Computed values

With r2SCAN+rVV10 with HSE06 band edges, we obtain for Nb on Sn's site in SnS2 (R-3m) (site 6c at 0 0 0.44, in the growth that favours it most) a formation energy with Fermi level in mid gap of 0.92 eV.